When ZrCu2Zn intermetallic (Fm-3m) is calculated with HSE12, the D(E) averaged from about 0.2 eV below to about 0.2 eV above E_F is 0.226 states/eV per atom and the mean carrier speed at the Fermi energy is 7.202 10⁵ m/s.
We ran vdW-DF3-opt2 on CoIn8 intermetallic (P-62m) and found that its D(E) averaged from about 0.2 eV below to about 0.2 eV above E_F is 0.466 states/eV per atom.
When HfZrNbN3 (hafnium zirconium niobium nitride) (P3m1) is calculated with DFT-LDA, the D(E) averaged from about 0.2 eV below to about 0.2 eV above E_F is 0.345 states/eV per atom.
When Hf2CuB2 (hafnium copper boride) (Cmmm) is calculated with GGA-PBEsol, the D(E) averaged from about 0.2 eV below to about 0.2 eV above E_F is 0.374 states/eV per atom, the isotropic shear modulus μ (Hill approximation) is 117.2 GPa, the polycrystalline Young's modulus (Hill) is 291.1 GPa, the directionally averaged bare plasma frequency is 4.492 eV, the ρ × λ (directional average) is 13.00 10⁻¹⁶ Ω m² and the Poisson's ratio ν_H in the Hill approximation is 0.241.
We ran GGA-PBEsol on the (101) facet of Fe4Pt5Ni4 intermetallic (I4/m) (slab thickness = 10.3 Å) and found that its D(E) averaged from about 0.2 eV below to about 0.2 eV above E_F is 1.047 states/eV per atom, its degree of spin polarisation around E_F is -60.48 % and its largest single-site spin moment (m_max) is 3.106 μ_B.
When AuInSb (P3m1) is calculated with SOGGA, the D(E) averaged from about 0.2 eV below to about 0.2 eV above E_F is 0.529 states/eV per atom and the mean carrier speed at the Fermi energy is 9.921 10⁵ m/s.
When Y4Hf3 intermetallic (I4/mmm) is calculated with GGA-PBEsol (remark: doubtful: the average over energy may be far from the value at the Fermi level itself, and can even change the other way), the D(E) averaged from about 0.2 eV below to about 0.2 eV above E_F is 1.564 states/eV per atom.
We ran r2SCAN+rVV10 on TiS (titanium sulfide) (P-6m2) and found that its D(E) averaged from about 0.2 eV below to about 0.2 eV above E_F is 0.163 states/eV per atom and its mean carrier speed at the Fermi energy is 2.523 10⁵ m/s.
When Hf2Au2Al3Ga intermetallic (Fmmm) is calculated with OFR2, the D(E) averaged from about 0.2 eV below to about 0.2 eV above E_F is 0.381 states/eV per atom.
When V6Mo intermetallic (R-3) (+3% (0001) biaxial strain, out-of-plane dimension fixed) is calculated with r2SCAN meta-GGA, the D(E) averaged from about 0.2 eV below to about 0.2 eV above E_F is 1.498 states/eV per atom, the strain energy per atom is 31.08 meV per atom and the avg. in-plane stress (+ = tension) is 11.34 GPa.
We ran GGA-PBEsol on CaNiAgSi2 (calcium nickel silver silicide) (I-4m2) (cell parameters taken from CaNiCuSi2) and found that its D(E) averaged from about 0.2 eV below to about 0.2 eV above E_F is 0.493 states/eV per atom.
We ran DFT-LDA on 2H-NbS2 (uniaxial strain ε = +0.75% along [1-100]) and found that its D(E) averaged from about 0.2 eV below to about 0.2 eV above E_F is 0.868 states/eV per atom, its strain energy per atom is 0.660 meV per atom and its uniaxial stress (tension positive) is 1.348 GPa.
When InGa2SbN4 (R3m) is calculated with LAK, the D(E) averaged from about 0.2 eV below to about 0.2 eV above E_F is 0.309 states/eV per atom.
When the (110) facet of Pd2B (palladium boride) (Pnnm) (slab thickness = 3.5 Å) is calculated with MGGAC, the D(E) averaged from about 0.2 eV below to about 0.2 eV above E_F is 0.450 states/eV per atom.
When VWMoMn intermetallic (P4_2/mmc) (uniaxial strain ε = -1% along [001]) is calculated with GGA-PBEsol, the D(E) averaged from about 0.2 eV below to about 0.2 eV above E_F is 0.475 states/eV per atom, the strain energy per atom is 1.875 meV per atom and the uniaxial stress (tension positive) is -4.414 GPa.
We ran HSE06 hybrid DFT on BaPdSb (barium palladium antimonide) (P6_3/mmc) and found that its D(E) averaged from about 0.2 eV below to about 0.2 eV above E_F is 0.433 states/eV per atom.